First-principles data

Within r2SCAN+rVV10, HgCdS<sub>2</sub> in No. 160 is found to have a max. phonon frequency of 298 cm⁻¹, an ω<sub>LO</sub>,max at Γ of 297 cm⁻¹, a phonon band center of 160 cm⁻¹, a Θ<sub>D</sub> from the first moment of the phonon DOS of 307 K, a largest gap in the phonon spectrum of 57 cm⁻¹ and a ZPE of 29.8 meV per atom.

C<sub>18</sub>H<sub>18</sub>CoN<sub>4</sub>O<sub>6</sub> in No. 2 was studied in r2SCAN+rVV10, where its saturation magnetic polarisation J<sub>s</sub> equals 0.080 T.